Formula & Symmetry & System & Functional & Remark & Vacuum work function [eV] \\
\hline
H₁₃Sr₂Ta₄(110) & F4̄3m, cubic & - & DFT (r2SCAN) & - & 3.06 \\
B₁₂Zr(111) & Fm3̄m, cubic & terminated by 3 B, with Zr beneath & DFT (r2SCAN) & - & 5.34 \\
MgRh₂Zn₂ & - & thin (100)-oriented layer, thickness: approx. 14 Å, indexing: ordered cell, substitution: In for outermost Zn & vdW-DF3-opt1 & - & 4.32 \\
C₃V₄(112̄0) & R3̄m, rhombohedral & 7.2 Å thick layer & DFT (r2SCAN) & - & 3.87 \\
Li₂₃Sr₆(110) & Fm3̄m, cubic & terminated by a half-occupied layer of Li, with 2 Sr beneath & DFT (r2SCAN) & - & 2.85 \\
B₄Mn(101̄0) & P6₃/mmc, hexagonal & - & DFT (r2SCAN) & - & 4.87 \\
AlBAs2 & R3m & (11-20) surface, 5.5 Å film & DFT (LDA) & doubtful & 5.24 \\
Ga₅Ge(010) & Cmmm, orthorhombic & 17.9 Å thick layer & HISS & - & 4.43 \\